- KAsF6 [R-3, No. 148]: r²SCAN with spin–orbit coupling r2SCAN-calculated gap including spin-orbit effects 6.55 eV